r2SCANh gives Sn<sub>7</sub>Ge<sub>15</sub>IrO<sub>48</sub>As in P1 a cell volume of 940.3 Å³, a number of formula units Z of 1 and a volume per atom of 13.06 Å³. r2SCAN+D3(BJ)-ATM predicts that GaAu<sub>6</sub>Pd in I4/mmm has a cell volume (16 atoms) of 268.2 Å³.